| Compound | Symmetry | Functional | Remark | Result |
|---|---|---|---|---|
| LiSrCl3 | P63/mmc | r²SCAN+rVV10 | - | magnetic moment 0.00 μB per formula unit |
| KTaS3 | Cmc21 | HSEsol | - | magnetic moment 0.00 μB/formula unit |
| Ga7SbSe20 | Cm | rev-vdW-DF2 | - | magnetic moment 0.00 μB/formula unit |
| Cs4CaPu3O12 | Im-3m | r²SCAN | - | magnetic moment per formula unit 6.0 μB |
| MgTa | No. 221 | r²SCAN | - | net moment 0.00 μB per formula unit |
| Ag2Pd2O7 | No. 74 | r²SCAN | the magnetic order is undecided | net moment 1.31 μB per formula unit |
| La2MgNi2 | No. 127 | r²SCAN | - | net moment 0.00 μB per formula unit |
| Pa3Os2RhP3 | No. 109 | r²SCAN | - | net magnetic moment per formula unit 0.00 μB |